{"compound": "ScMgCu₄In₂", "space_group": "P4/mmm", "method": "r2SCAN", "absorption of a small sphere in water (400 to 700 nm) [μm²/μm³]": 17, "absorption of a small sphere in water (700 to 1350 nm) [μm²/μm³]": 4.8}
{"compound": "SrCa₃Mg₈", "space_group": "R3m", "method": "r2SCAN", "absorption of a small sphere in water (400 to 700 nm) [μm²/μm³]": 34, "absorption of a small sphere in water (700 to 1350 nm) [μm²/μm³]": 2.3}
{"compound": "AgAuSn₆", "space_group": "R3̄", "method": "r2SCAN", "absorption of a small sphere in water (400 to 700 nm) [μm²/μm³]": 7.1, "absorption of a small sphere in water (700 to 1350 nm) [μm²/μm³]": 1.7}
{"compound": "La5PtZn2", "space_group": "Pbam", "method": "r2SCAN", "absorption of a small sphere in water (400 to 700 nm) [μm²/μm³]": 22, "absorption of a small sphere in water (700 to 1350 nm) [μm²/μm³]": 4.3}